DFT results

We ran PET-OMat-S (machine-learned potential) on Cs3Cu3As2 (R-3m) and found that its volume of the conventional unit cell (hexagonal axes, 24 atoms) is 749.7 Å³.
We ran r2SCAN+rVV10 on Cu2H (P-3m1) and found that its volume of the conventional unit cell (3 atoms) is 25.14 Å³.